According to r2SCAN, Ti2ZnAl3 (Cmmm) has a unscreened plasma energy of free electrons of 3.97 eV, a least unscreened plasma energy over polarisations of 3.53 eV, a lowest plasmon of 16.28 eV, a plasmonic quality −ε1/ε2 at 633 nm of 0.08, a sunlight absorbed by an opaque piece of 44 % and a daylight through a 10 nm film of 24 %.
According to r2SCAN, the Ta-Nb-Co compound Ta2NbCo9 (P-3m1) has a largest atomic moment of 0.85 μB, a magnetisation of 0.45 T, a size of the spin polarisation at Fermi level of 91 % and a lead of parallel spins over the best other order of 14 meV per magnetic atom.
According to r2SCAN, the Rh-Pd-Sn compound RhPd2Sn2 (Cmc21) has a resistivity times mean free path along worst axis of 36.2 ×10⁻¹⁶ Ω m².
At the r2SCAN+D3(BJ)-ATM level, neutral Nb_i in strontium niobium oxide Sr3Nb2O7 (I4/mmm) (24-atom supercell, elemental reference states) shows a formation energy of 9.58 eV.
At the r2SCAN+rVV10 level, spinel CdIn2Se4 (Fd-3m) shows a shear modulus of 19 GPa and a Young's modulus of 51 GPa.
According to r2SCAN, NiSiTe (Pca21) (remark: may be too low, without LO-TO splitting) has a highest phonon frequency of 357 cm-1.
According to Boltzmann equation in r2SCAN, ordered Ga0.5Al0.5N (P3m1) has a share of the lattice thermal conductivity that is tunnelling between modes at 300 K by the Boltzmann equation in r2SCAN of 0.03 %, a ratio of the best direction's lattice thermal conductivity to the worst's at 300 K by the Boltzmann equation in r2SCAN of 1.61, a lattice thermal conductivity in its worst direction at 300 K by the Boltzmann equation in r2SCAN of 132.65 W/(m K), a mean width of the phonons, as a share of their frequency, in r2SCAN at 300 K of 0.3 % and a mean lattice thermal conductivity at 300 K by the Boltzmann equation in r2SCAN of 186.33 W/(m K).
At the r2SCAN level, the radium ytterbium tantalum oxide Ra2YbTaO6 (Fm-3m) shows an electron effective mass of 13.00 m_e.
At the r2SCAN level, a (100) slab of tungsten silicide W4Si3 (I-43d) shows a work function of 4.68 eV.
At the HSE06 level, Si6GeC5 (P31m) shows a density of 3.563 g/cm³, a mean distance to the nearest neighbour of 1.934 Å, a lattice constant a of 5.547 Å, a lattice constant c of 5.267 Å, a mean distance from C to its 4 nearest neighbours of 1.920 Å and a mean distance from Ge to its 4 nearest neighbours of 2.254 Å.
At the r2SCAN+rVV10 level, rock-salt KCl (Fm-3m) shows a mean Bader basin volume (K) of 21.3 Å³ and a mean Bader basin volume (Cl) of 39.3 Å³.
According to r2SCAN+rVV10 with HSE06 band edges, the orthorhombic platinum tetrafluoride (100)/orthorhombic lanthanum ferrite (110) interface has a valence offset (film less substrate) of -0.49 eV and a conduction offset (film less substrate) of -0.85 eV.